First-principles data

We ran r²SCAN with HSE06 band edges on a Ce-on-Ba substitution in B8 BaO (remark: further charges may be stable) and found that its zero-phonon energy for hole capture at a centre of charge +1 is 2.51 eV, its structural relaxation energy after a defect of charge +1 captures a hole is 0.93 eV, its mean energy of the phonons coupled to hole capture by a centre of charge +1 is 48 meV, its lower-bound estimate of the Huang–Rhys parameter S for hole trapping in charge state +1 is 19.2, its ΔE_b (classical, nonradiative hole capture, q = +1) is 0.67 eV and its photoluminescence peak energy for radiative recombination of a valence-band hole with the defect in charge state +1 is 1.58 eV. We ran r²SCAN with HSE06 band edges on the O self-interstitial in collinsite (Ca₂Mg(PO₄)₂·2H₂O) and found that its ZPL energy for electron capture by the 0 charge state is 3.76 eV and its reorganization energy for electron capture by the q = 0 defect is 4.39 eV. When Ti on Al's site in CaAl2SiO6 [Cc] (site 4a at 0.3 0.4 0.97) is calculated with r²SCAN with HSE06 band edges (remark: further charges may be stable), the zero-phonon energy for hole capture at a centre of charge 0 is 5.12 eV, the structural relaxation energy after a defect of charge 0 captures a hole is 1.38 eV, the mean energy of the phonons coupled to hole capture by a centre of charge 0 is 85 meV, the lower-bound estimate of the Huang–Rhys parameter S for hole trapping in charge state 0 is 16.2 and the photoluminescence peak energy for radiative recombination of a valence-band hole with the defect in charge state 0 is 3.75 eV. When S vacancy in alpha-YSF [P4/nmm] is calculated with r²SCAN with HSE06 band edges (remark: further charges may be stable), the zero-phonon energy for hole capture at a centre of charge +1 is 2.06 eV and the mean energy of the phonons coupled to hole capture by a centre of charge +1 is 30 meV. We ran HSE06 on a N-on-O substitution in gamma-Ca₂GeO₄ (multiplicity 4, Wyckoff letter c, fractional position 0.41, 0.25, 0.26) and found that its zero-phonon energy for hole capture at a centre of charge -1 is 2.83 eV, its structural relaxation energy after a defect of charge -1 captures a hole is 1.09 eV, its mean energy of the phonons coupled to hole capture by a centre of charge -1 is 60 meV, its lower-bound estimate of the Huang–Rhys parameter S for hole trapping in charge state -1 is 18.2, its ΔE_b (classical, nonradiative hole capture, q = -1) is 0.69 eV and its photoluminescence peak energy for radiative recombination of a valence-band hole with the defect in charge state -1 is 1.74 eV. We ran r²SCAN with HSE06 band edges on a Si vacancy in BaSnSi₃O₉ [P6̄c2, No. 188] and found that its zero-phonon energy for hole capture at a centre of charge -2 is 3.09 eV, its structural relaxation energy after a defect of charge -2 captures a hole is 1.39 eV, its mean energy of the phonons coupled to hole capture by a centre of charge -2 is 38 meV, its lower-bound estimate of the Huang–Rhys parameter S for hole trapping in charge state -2 is 36.4, its ΔE_b (classical, nonradiative hole capture, q = -2) is 0.51 eV and its photoluminescence peak energy for radiative recombination of a valence-band hole with the defect in charge state -2 is 1.69 eV. When antisite Sb on the Al sublattice in Ga₇AlSb₈ [F4̄3m, No. 216] is calculated with HSE06 (remark: further charges may be stable), the zero-phonon energy for hole capture at a centre of charge +1 is 0.49 eV, the structural relaxation energy after a defect of charge +1 captures a hole is 0.11 eV, the mean energy of the phonons coupled to hole capture by a centre of charge +1 is 19 meV, the lower-bound estimate of the Huang–Rhys parameter S for hole trapping in charge state +1 is 5.9, the ΔE_b (classical, nonradiative hole capture, q = +1) is 0.32 eV and the photoluminescence peak energy for radiative recombination of a valence-band hole with the defect in charge state +1 is 0.38 eV. We ran r²SCAN with HSE06 band edges on N on O's site in Bi2W2O9 [Pbcn] (site 8d at 0.09 0.47 0.99) and found that its ZPL energy for electron capture by the 0 charge state is 2.37 eV, its reorganization energy for electron capture by the q = 0 defect is 0.90 eV, its mean energy of the phonons coupled to electron capture by a center of charge 0 is 71 meV, its lower bound on the electron–phonon coupling strength (Huang–Rhys S) for electron capture at defect charge 0 is 12.7, its classical barrier height E_b for radiationless electron capture at defect charge 0 is 0.60 eV and its emission maximum assuming radiative electron capture by a center of charge 0 is 1.47 eV. We ran DD-RSH-CAM on an O vacancy in BaSr₃Ti₄O₁₂ [I4mm, No. 107] (multiplicity 8, Wyckoff letter c, fractional position 0.25, 0.25, 0.51) (remark: further charges may be stable; By its imaginary polar vibration the perfect crystal would distort at 0 K, and these numbers are for the undistorted form) and found that its zero-phonon energy for hole capture at a centre of charge +1 is 3.79 eV, its structural relaxation energy after a defect of charge +1 captures a hole is 0.96 eV, its mean energy of the phonons coupled to hole capture by a centre of charge +1 is 96 meV, its lower-bound estimate of the Huang–Rhys parameter S for hole trapping in charge state +1 is 10.0 and its photoluminescence peak energy for radiative recombination of a valence-band hole with the defect in charge state +1 is 2.83 eV. When a Mn interstitial in GaN is calculated with HSE06 (remark: further charges may be stable), the zero-phonon energy for hole capture at a centre of charge +1 is 2.84 eV. When Cl on O's site in Ba3(AsO4)2 [R-3m] (site 6c at 0 0 0.33) is calculated with r²SCAN with HSE06 band edges (remark: further charges may be stable), the zero-phonon energy for hole capture at a centre of charge -1 is 3.53 eV, the structural relaxation energy after a defect of charge -1 captures a hole is 1.16 eV, the mean energy of the phonons coupled to hole capture by a centre of charge -1 is 63 meV, the lower-bound estimate of the Huang–Rhys parameter S for hole trapping in charge state -1 is 18.5, the ΔE_b (classical, nonradiative hole capture, q = -1) is 1.21 eV and the photoluminescence peak energy for radiative recombination of a valence-band hole with the defect in charge state -1 is 2.37 eV. We ran r²SCAN+rVV10 with HSE06 band edges on O on As's site in BaAgAs [P63/mmc] and found that its ZPL energy for electron capture by the +1 charge state is 0.41 eV, its reorganization energy for electron capture by the q = +1 defect is 0.26 eV, its mean energy of the phonons coupled to electron capture by a center of charge +1 is 14 meV, its lower bound on the electron–phonon coupling strength (Huang–Rhys S) for electron capture at defect charge +1 is 19.2 and its classical barrier height E_b for radiationless electron capture at defect charge +1 is 0.02 eV. When the Ta self-interstitial in Li₅TaO₅ [C2/m, No. 12] is calculated with r²SCAN with HSE06 band edges (remark: further charges may be stable), the zero-phonon energy for hole capture at a centre of charge +3 is 3.50 eV, the structural relaxation energy after a defect of charge +3 captures a hole is 1.45 eV, the mean energy of the phonons coupled to hole capture by a centre of charge +3 is 55 meV, the lower-bound estimate of the Huang–Rhys parameter S for hole trapping in charge state +3 is 26.1, the ΔE_b (classical, nonradiative hole capture, q = +3) is 0.73 eV and the photoluminescence peak energy for radiative recombination of a valence-band hole with the defect in charge state +3 is 2.06 eV. We ran r²SCAN with HSE06 band edges on an O vacancy in BaSr₂(AsO₄)₂ [R3̄m, No. 166] (Wyckoff site 18h, x = 0.16, y = 0.84, z = 0.56) (remark: further charges may be stable; The perfect crystal gains by a distortion that a defect or a carrier set off in another calculation, so it is probably unstable at 0 K, and these numbers are for the undistorted form) and found that its ZPL energy for electron capture by the +2 charge state is 3.37 eV, its reorganization energy for electron capture by the q = +2 defect is 2.84 eV, its mean energy of the phonons coupled to electron capture by a center of charge +2 is 27 meV, its lower bound on the electron–phonon coupling strength (Huang–Rhys S) for electron capture at defect charge +2 is 106.4 and its classical barrier height E_b for radiationless electron capture at defect charge +2 is 0.02 eV. When a S vacancy in BiIn₂GaS₆ [P2₁/m, No. 11] (reduced coordinates (0.01, 0.25, 0.78), position 2e) is calculated with r²SCAN+rVV10 with HSE06 band edges (remark: further charges may be stable), the ZPL energy for electron capture by the +1 charge state is 1.47 eV, the reorganization energy for electron capture by the q = +1 defect is 0.63 eV, the mean energy of the phonons coupled to electron capture by a center of charge +1 is 14 meV, the lower bound on the electron–phonon coupling strength (Huang–Rhys S) for electron capture at defect charge +1 is 44.4, the classical barrier height E_b for radiationless electron capture at defect charge +1 is 0.28 eV and the emission maximum assuming radiative electron capture by a center of charge +1 is 0.84 eV. When a N-on-O substitution in xenotime-type ScAsO₄ is calculated with r²SCAN with HSE06 band edges (remark: further charges may be stable), the ZPL energy for electron capture by the 0 charge state is 3.33 eV, the reorganization energy for electron capture by the q = 0 defect is 1.03 eV, the mean energy of the phonons coupled to electron capture by a center of charge 0 is 65 meV, the lower bound on the electron–phonon coupling strength (Huang–Rhys S) for electron capture at defect charge 0 is 15.9 and the emission maximum assuming radiative electron capture by a center of charge 0 is 2.30 eV.